DFT results

BaZrN2 (P4/nmm), Ba on Zr's site / r²SCAN with HSE06 band edges / zero-phonon line (ZPL) for hole capture at q = -2 1.40 eV / lattice relaxation energy for hole capture by the -2 charge state 0.48 eV / average phonon energy for hole capture in charge state -2 35 meV / Huang–Rhys factor (lower bound) for hole capture in the -2 charge state 13.8 / classical hole capture barrier (q = -2) 0.45 eV / emission peak energy for radiative hole capture in charge state -2 0.93 eV
Tl(0001) bonded to HfO2(101) (tetragonal zirconia structure) / r²SCAN+rVV10 with HSE06 band edges / electron injection barrier 1.70 eV
AgScP2S6 (P-31c, trigonal), chlorine atom occupying a sulfur lattice site (Cl_S) / HSE06 (remark: further charges may be stable) / transition level (+/−) above E_v 1.57 eV / transition level (+/−) below E_c 1.39 eV
TaNbFe2 (P4/mmm) / r2SCAN / formation energy 0.01 eV atom⁻¹
TiMo3 (Fm-3m) / r2SCAN / computed VBM–CBM gap 0.00 eV
Ca6CuSb2 (P-62m, hexagonal) / r²SCAN+rVV10 / Fermi-level density of states g(E_F) in the presence of SOC 0.13 per eV per atom
CuZnSb (F-43m) / r2SCAN (remark: metallic, and in good metals electrons carry most of the heat) / bulk/shear modulus ratio 3.08 / P-wave velocity V_P 4.08 km s⁻¹ / transverse wave speed c_T 1.94 km s⁻¹ / Debye-averaged speed of sound 2.18 km s⁻¹ / Debye temperature T_D 246 K / κ_L,min 0.63 W/(m·K)
ordered In0.5Ga0.5S0.75Se0.25 (P3m1, trigonal) / LDA / lowest Γ-point phonon frequency excluding acoustic modes (imaginary reported as negative) 18.66 1/cm
NaAgMnTe2 (Cm, monoclinic) / HSE06 / magnetization M 0.00 μ_B/atom
ordered crystalline InGaZnO4, fluorine hopping between interstitial positions, q = -1 / RPA+ on HSE06's orbitals (remark: this method missed its lab check) / migration barrier along [0 1 0] 1.07 eV
ordered ZnTe0.5Se0.5 (Cm, monoclinic), antisite tellurium on the zinc sublattice (Te_Zn), 2a position with (x, y, z) = (0.24, 0, 0.75) / r²SCAN+rVV10 with HSE06 band edges / no-phonon line energy for electron trapping by the defect in charge state +1 1.38 eV / Franck-Condon shift d_FC for capture of an electron by a center of charge +1 0.35 eV / average vibrational quantum for electron capture by a centre of charge +1 18 meV / S (Huang–Rhys, lower bound) for e⁻ capture at q = +1 20.0 / classical electron capture barrier for charge state +1 0.75 eV / peak photon energy emitted if electron capture by the +1 charge state is radiative 1.03 eV
δ-HfN / r2SCAN / computed VBM–CBM gap 0.00 eV [experimental value: band gap = 0 eV (a metal, no gap)]
FeO (Immm, orthorhombic) / r²SCAN+U / mass density 5.84 g/cm^3 [experimental value: FeO (wüstite, Fm-3m): density = 5.7 g/cm³]
Heusler HfPd2Sn (Fm-3m, cubic) / rev-vdW-DF2 / electronic density of states near the Fermi level (within about 0.4 eV) 0.415 states/eV per atom
RbNbWO6 (Imma, orthorhombic) / r2SCAN / energy above hull (E_hull) 13 meV atom⁻¹ / cohesive energy (E_coh) 6.18 eV atom⁻¹ / mass density 5.46 g/cm^3 / formation energy E_f calculated with spin–orbit coupling (SOC) -2.598 eV atom⁻¹
Ba4N2F (R-3m) / r²SCAN+rVV10 / volume per atom 27.6 Å3/atom
K3Cu3P2 (R-3m, rhombohedral), under 2 GPa pressure / HSE06 / computed VBM–CBM gap 2.08 eV
Cu4TiTe4 (I-42m, tetragonal), +1.5% strain along [110], no Poisson relaxation / PBEsol / lowest Γ-point phonon frequency excluding acoustic modes (imaginary reported as negative) 62.33 1/cm
KHf2PbO6 (C2/c, monoclinic) / r2SCAN / electronic density of states near the Fermi level (within about 0.4 eV) 0.211 states/eV per atom
Ag2HgSiTeS3 (Cm, monoclinic) / r²SCAN and r²SCAN+rVV10 (remark: signs depend on the cell's orientation) / Pockels tensor component r21 2.14 pm/V / Pockels tensor component r31 -1.21 pm/V / Pockels tensor component r62 -0.71 pm/V / Pockels tensor component r33 -0.49 pm/V
C14H13PS (P21, monoclinic) / r²SCAN+rVV10 / principal EFG component V_zz at the P site -1.35 ×10²¹ V/m² / P-site field-gradient asymmetry parameter 0.46 / principal EFG component V_zz at the S site 19.0 ×10²¹ V/m² / S-site field-gradient asymmetry parameter 0.06 / S quadrupolar coupling magnitude 31.9 MHz / highest-frequency S NQR line 16.0 MHz
amorphous Zn21.5Sn19O59.5 / r²SCAN+rVV10 (remark: a learned potential made the glass) / ρ 6.235 g/cm^3 / Young's modulus (Y) 118 GPa / mean number of nearest neighbours around a cation 5.16 / bond length (mean) 2.040 Å / energy of formation -1.68 eV atom⁻¹
cubic Laves phase CaPt2 / PBEsol with spin–orbit coupling / superconducting gap Δ 0.10 meV / London penetration depth λ_L 57 nm / coherence length 540 nm / γ (with electron-phonon mass enhancement) 8.3 mJ/(K² mol of formula units) / N_↑(E_F) + N_↓(E_F) 0.80 per eV per atom / Drude plasma energy 4.2 eV
Nb2Mo2C3 (C2/m, monoclinic) / r2SCAN / single-crystal elastic constant C11 388 GPa / single-crystal elastic constant C12 141 GPa / single-crystal elastic constant C13 182 GPa / single-crystal elastic constant C22 470 GPa / single-crystal elastic constant C23 120 GPa / single-crystal elastic constant C33 459 GPa